Calculations on hexagonal Ba₄Zn₃F₁₄ (P6̄2m, no. 189) with r2SCAN yield an ordinary index of refraction no (E ⊥ c) of 1.553 and a refractive index for light polarized along the c axis of 1.551.

Calculations on monoclinic InAl₂As₃ (Cc, no. 9) with r2SCAN yield a RI for light linearly polarised in the direction θ = 39° (from z), φ = 180° (from x) of 3.021, a refractive index nb (E ∥ b) of 3.035 and a RI for light linearly polarised in the direction θ = 51° (from z), φ = 0° (from x) of 3.046.

Calculations on 15R-SiC (R3m) with r2SCAN yield an ordinary index of refraction no (E ⊥ c) of 2.557 and a refractive index for light polarized along the c axis of 2.600. In experiments on it, the refractive index is 2.65 (15R, in the basal plane) and the refractive index is 2.687 (15R, along c).

With r²SCAN and r²SCAN+rVV10, we obtain for monoclinic SrAg₂SnSe₂S₂ (C2, no. 5) a RI for light linearly polarised in the direction θ = 53° (from z), φ = 0° (from x) of 2.439, a RI for light linearly polarised in the direction θ = 37° (from z), φ = 180° (from x) of 2.684 and a refractive index nb (E ∥ b) of 2.788.

Calculations on orthorhombic AgAlTeS (I2₁2₁2₁, no. 24) with r²SCAN and r²SCAN+rVV10 yield a refractive index for light polarized along the a axis of 2.526, a refractive index nb (E ∥ b) of 2.599 and a refractive index for light polarized along the c axis of 2.541.

Calculations on rhombohedral ZnSe (R3m, no. 160) with r2SCAN yield an ordinary index of refraction no (E ⊥ c) of 2.511 and a refractive index for light polarized along the c axis of 2.526. In the lab, ZnSe (F-43m) shows a refractive index of 2.44 (at 2000 nm, 298 K) and a refractive index of 2.41 (at 10600 nm).

Calculations on tetragonal HfSnO₄ (I4̄m2, no. 119) with r2SCAN yield an ordinary index of refraction no (E ⊥ c) of 1.948 and a refractive index for light polarized along the c axis of 1.962.

Calculations on LaAg5F8 (I-4m2) with r2SCAN yield an ordinary index of refraction no (E ⊥ c) of 1.817 and a refractive index for light polarized along the c axis of 1.811.